clinopyroxene ZnSiO3 (C2/c): calculated and measured properties

Heat capacity at 300 K: calculated: DFT (r2SCAN) 85 J/(K mol ZnSiO3) | lab: 84.8 J/(mol K) (heat capacity, monoclinic, 298 K)